Simulation summary

Crystal; Space group; Theory; Remark; Result
ZnZr3N; Cmcm; r2SCAN meta-GGA; -; "unit-cell volume 342.0 Å³; number of atoms in the cell 20; volume per atom 17.10 Å³"
AlScY2N4; R-3m; PET-OMat-S (machine-learned potential); -; "volume of the conventional unit cell (hexagonal axes) 296.1 Å³; number of formula units Z 3"
Co2PCl; P-4m2; PET-OMat-S (machine-learned potential); -; volume of the conventional unit cell (4 atoms) 58.98 Å³
Zn3AuCa; I4mm; HSE06 hybrid DFT; -; volume of the conventional unit cell (Z = 2) 199.1 Å³
CaLiB10; Cmmm; r2SCAN meta-GGA; -; volume of the unit cell (Z = 4) 449.8 Å³
NaSH; P21/m; DFT-LDA; doubtful: it relaxed to a cell whose proportions differ from the given one's by over 8%; "cell volume 92.88 Å³; number of formula units Z 2"
IrLi2I6; P-31m; rVV10; -; "unit cell volume 284.0 Å³; number of formula units Z 1"
ZrBrCl; P-3m1; HSE06+D3; -; "unit cell volume 131.3 Å³; number of formula units Z 2"
PdNa2H6; Fm-3m; DFT (PBEsol); -; "unit cell volume 379.7 Å³; number of formula units Z 4"
SrH2S2; P-3m1; vdW-DF3-opt2; -; volume of the unit cell (5 atoms) 107.1 Å³
alpha-SnS; Pnma; BLYP; doubtful: it relaxed to a cell whose proportions differ from the given one's by over 8%; "cell volume V 253.4 Å³; number of atoms in the cell 8; volume per atom 31.68 Å³"
Ta3SiC; Cmcm; HSE06 hybrid DFT; -; "unit-cell volume 282.0 Å³; number of formula units Z 4"
Ni2RuPtSi4; Pm; DFT-LDA; -; "volume of the conventional unit cell 102.4 Å³; number of formula units Z 1"
Cu4Nb; R-3m; HSE06 hybrid DFT; -; unit cell volume (hexagonal axes, 15 atoms) 202.1 Å³
Al6CoNiPt2; P3m1; MACE-MPA-0 (machine-learned potential); -; "volume of the unit cell 150.8 Å³; number of formula units Z 1; volume per atom 15.08 Å³"
NiRuSi4; P4/mmm; PET-OMat-S (machine-learned potential); -; unit cell volume (6 atoms) 85.73 Å³
WCs2O4; I-42m; r2SCAN meta-GGA; -; unit cell volume (Z = 2) 461.8 Å³
TaTiC2; P4/mmm; PET-OMAD-S (machine-learned potential); -; "conventional cell volume 41.75 Å³; number of atoms in the cell 4; volume per atom 10.44 Å³"
CaYRh4Sn2; P-6m2; r2SCAN meta-GGA; -; "conventional cell volume 157.7 Å³; number of atoms in the cell 8; volume per atom 19.71 Å³"
Ag2Sb; P4/nmm; PET-OMat-S (machine-learned potential); -; "conventional cell volume 129.1 Å³; number of atoms in the cell 6"
Sr2AgTlI6; R3; r2SCAN+rVV10; -; conventional cell volume (hexagonal axes, 30 atoms) 1266 Å³
Mg6Dy3Ge5; R-3m; r2SCAN meta-GGA; -; "unit cell volume (hexagonal axes) 921.1 Å³; number of formula units Z 3; volume per atom 21.93 Å³"
rhombohedral KIO3; R3m; DFT-LDA; -; "unit cell volume (hexagonal axes) 238.4 Å³; number of formula units Z 3"
BiCdBaF; P4/nmm; DFT (PBEsol); -; "unit cell volume 206.8 Å³; number of formula units Z 2; volume per atom 25.84 Å³"